DFT results

r2SCAN run on Sc2CoCuIn4 (Amm2) finished: Sc 3d orbital occupancy per atom = 1.8, DOS-weighted average of E − E_F over occupied Sc 3d states = -1.64 eV, Co 3d orbital occupancy per atom = 8.0, DOS-weighted average of E − E_F over occupied Co 3d states = -1.36 eV, Cu 3d orbital occupancy per atom = 9.7, DOS-weighted average of E − E_F over occupied Cu 3d states = -3.56 eV